{"compound": "cesium sodium titanium oxide CsNa3TiO4", "space_group": "P-1", "method": "r2SCAN", "elastic constant C11 [GPa]": 73.1, "elastic constant C12 [GPa]": 33.3, "elastic constant C13 [GPa]": 34.0, "elastic constant C22 [GPa]": 78.2, "elastic constant C23 [GPa]": 34.9, "elastic constant C33 [GPa]": 85.5}
{"compound": "TiO2(110) [P42/mnm]/rhombohedral RbLaO2(10-14) junction", "method": "r2SCAN+rVV10 with HSE06 band edges", "VBO (TiO2 − RbLaO2) [eV]": -0.78, "CBO (TiO2 − RbLaO2) [eV]": -2.15}
{"compound": "GeSbP", "space_group": "Pm", "system": "at 300 kelvin", "method": "r2SCAN+rVV10", "median phonon group velocity (heat-carrying modes, minimum-κ direction) [km s⁻¹]": 1.3, "median phonon scattering time for heat-carrying modes in the direction of poorest heat conduction [ps]": 72}
{"compound": "Mg2GeSiP4", "space_group": "I-4", "method": "PBEsol", "lowest zone-center optical phonon frequency (negative if imaginary) [cm⁻¹]": 107.2}
{"compound": "sodium iron double molybdate (NaFeMo2O8)", "space_group": "C2/c", "method": "r2SCAN+U", "pressure derivative of the band gap [meV/GPa]": -27.1, "theoretical bandgap volume deformation potential α_V [eV]": 0.90, "theoretical logarithmic volume derivative of the minimum direct bandgap [eV]": 0.85, "relative change in magnetic moment per unit volumetric strain, (dM/M)/(dV/V)": 0.02, "bulk modulus of elasticity [GPa]": 33.4}
{"compound": "intermetallic Tb2MgNi2Cd2", "space_group": "Cmmm", "method": "r2SCAN", "crystal density [g/cm3]": 7.90, "energy relative to the most stable decomposition products [meV per atom]": 28, "electronic DOS g(E_F) [per eV per atom]": 0.59}
{"compound": "yttrium beryllium zirconium oxide Y2Be2ZrO7", "space_group": "P-421m", "system": "(100) facet", "method": "r2SCAN", "E_surf [J/m²]": 0.84}
{"compound": "intermetallic Sr5Mg4Al", "space_group": "P4/mmm", "method": "r2SCAN", "bare plasma frequency ω_pl [eV]": 3.99, "rms band velocity at the Fermi level [×10⁵ m/s]": 5.19, "interconnect figure of merit ρλ [×10⁻¹⁶ Ω m²]": 17.7, "lowest plasma frequency ω_p [eV]": 3.62, "ω_p,max [eV]": 4.16, "ρ_0λ along the best axis [×10⁻¹⁶ Ω m²]": 16.0}